{"compound": "NbVCo2Si2", "space_group": "P-4m2", "method": "r2SCAN", "unit cell volume (6 atoms) [Å³]": 83.10}
{"compound": "ZrSnSe4", "space_group": "Cmmm", "method": "rev-vdW-DF2", "unit cell volume [Å³]": 335.0, "number of formula units Z": 2, "volume per atom [Å³]": 27.92}
{"compound": "SrCo2P2", "space_group": "I4/mmm", "method": "PBEsol", "unit-cell volume [Å³]": 158.8, "number of atoms in the cell": 10}
{"compound": "Ga2Al2N3As", "space_group": "Pm", "method": "LDA", "volume of the unit cell (Z = 1) [Å³]": 104.5}
{"compound": "VMo3Ge4Si4", "space_group": "Imm2", "method": "SevenNet-0 (machine-learned potential)", "unit cell volume (24 atoms) [Å³]": 343.1}
{"compound": "tungsten oxytribromide", "space_group": "C2/m", "method": "r²SCAN+rVV10", "volume of the conventional unit cell [Å³]": 519.4, "number of atoms in the cell": 20}
{"compound": "WSnS4", "space_group": "P-6m2", "method": "PBE+D3(BJ)", "cell volume V [Å³]": 117.1, "number of formula units Z": 1}
{"compound": "Ta2Te5", "space_group": "Pnma", "method": "r²SCAN+rVV10", "volume of the conventional unit cell [Å³]": 776.2, "number of formula units Z": 4}
{"compound": "iron telluride", "space_group": "P63/mmc", "method": "LDA", "remark": "doubtful", "conventional cell volume (Z = 2) [Å³]": 71.12, "volume per atom [Å³]": 17.78}
{"compound": "CuBiSe2", "space_group": "R3m", "method": "PBEsol", "volume of the conventional unit cell (hexagonal axes, 12 atoms) [Å³]": 311.5}
{"compound": "scheelite-type praseodymium arsenate", "method": "r2SCAN", "conventional cell volume [Å³]": 311.0, "number of formula units Z": 4, "volume per atom [Å³]": 12.96}
{"compound": "ordered Mg0.25Cd0.75Te", "space_group": "Pm-3m", "method": "LDA", "unit cell volume [Å³]": 208.7, "number of atoms in the cell": 8}
{"compound": "SrHfF6", "space_group": "R-3m", "method": "r²SCAN+rVV10", "unit cell volume (hexagonal axes) [Å³]": 331.4, "number of formula units Z": 3, "volume per atom [Å³]": 13.81}
{"compound": "wolframite-type scandium tantalate", "space_group": "P2/c", "method": "HSE12s", "conventional cell volume (12 atoms) [Å³]": 138.0}
{"compound": "nickel dioxide", "space_group": "R-3m", "method": "r²SCAN+D3(BJ)", "conventional cell volume (hexagonal axes, 9 atoms) [Å³]": 88.39, "volume per atom [Å³]": 9.821}
{"compound": "AgSi2P3", "space_group": "Cc", "method": "r²SCAN+rVV10", "cell volume V [Å³]": 461.0, "number of formula units Z": 4}
{"compound": "Mg3CdS4", "space_group": "P-43m", "method": "HSE06", "unit cell volume [Å³]": 186.6, "number of formula units Z": 1, "volume per atom [Å³]": 23.32}
{"compound": "Cs2UO4", "space_group": "Cmmm", "method": "PBEsol+U", "cell volume [Å³]": 367.1, "number of atoms in the cell": 14, "volume per atom [Å³]": 26.22}
{"compound": "Cs4MgS3", "space_group": "P-1", "method": "r2SCAN", "volume of the unit cell [Å³]": 567.4, "number of atoms in the cell": 16}
{"compound": "LiAgO2", "space_group": "Pnma", "method": "r²SCAN+rVV10", "unit cell volume [Å³]": 199.8, "number of formula units Z": 4, "volume per atom [Å³]": 12.49}
{"compound": "Cu2MgTiTe4", "space_group": "P-42m", "method": "r²SCAN+rVV10", "cell volume V (8 atoms) [Å³]": 228.3}
{"compound": "Li4BiCoO6", "space_group": "C2", "method": "r²SCAN+U", "cell volume (24 atoms) [Å³]": 225.4}
{"compound": "Si3As4O12", "space_group": "C2", "method": "r²SCAN+rVV10", "unit cell volume [Å³]": 1094, "number of atoms in the cell": 76}
{"compound": "monoclinic WO3", "space_group": "P21/c", "method": "PBEsol", "conventional cell volume (32 atoms) [Å³]": 437.9, "volume per atom [Å³]": 13.68}
{"compound": "NaBBr4", "space_group": "Cmcm", "method": "PET-MAD-S 1.6 (machine-learned potential)", "conventional cell volume (Z = 4) [Å³]": 742.8}
{"compound": "Al4AsP2Sb", "space_group": "Amm2", "method": "PBE", "cell volume V [Å³]": 378.6, "number of atoms in the cell": 16}
{"compound": "AuO2F6", "space_group": "P-1", "method": "r²SCAN+D3(BJ)", "cell volume (9 atoms) [Å³]": 112.7}
{"compound": "ScPtIn", "space_group": "P-62m", "method": "r2SCAN", "unit cell volume (Z = 3) [Å³]": 174.6}
{"compound": "HfSnO4", "space_group": "P-4m2", "method": "PBE", "cell volume V [Å³]": 70.67, "number of atoms in the cell": 6}
{"compound": "Zr3Pt2NiGe3", "space_group": "Imm2", "method": "r²SCAN+rVV10", "unit-cell volume [Å³]": 332.9, "number of formula units Z": 2}
{"compound": "Ti2MoRu3Si3", "space_group": "Amm2", "method": "r2SCAN", "unit cell volume [Å³]": 254.6, "number of atoms in the cell": 18, "volume per atom [Å³]": 14.15}
{"compound": "Na2Li2ZrS2O2", "space_group": "C2/m", "method": "r2SCAN", "unit cell volume [Å³]": 269.0, "number of formula units Z": 2}